DFT results

BiTa3S6 (space group P6322, no. 182) / DFT (r2SCAN) / density: 7.55 g/cm³ / cohesive energy: 5.47 eV/atom / states at Fermi level: 0.031 per eV per atom
LiUN2 (space group I41/amd, no. 141), (001) surface plane, 8.3 Å thick / DFT (r2SCAN) / largest spin moment on one atom: 1.099 μB
CaNiO3 (space group P63mc, no. 186) / r2SCAN+U + spin-orbit coupling / undoped Seebeck coefficient (900 K): 438 μV/K
CuPd2Te6 (space group P-31m) / r2SCAN+rVV10 / nearest neighbours (Cu–Te): 2.70 Å / nearest neighbours (Pd–Te): 2.71 Å
Rb6Sn5I6F10 (space group C2/m, no. 12) / r2SCAN+rVV10 / formation energy: -2.15 eV/atom
BaCaZnBi2 (space group Cmc21), (100) surface, 4.8 Å film / DFT (r2SCAN) / surface energy: 0.61 J/m2
Se2S (space group P21, no. 4) / MN15-L (remark: doubtful) / mean electron effective mass: 0.57 m_e
RbBF4 (space group Pnma, no. 62) / DFT (r2SCAN) / quadrupole coupling size (B): 0.129 MHz / highest NQR line (B): 0.070 MHz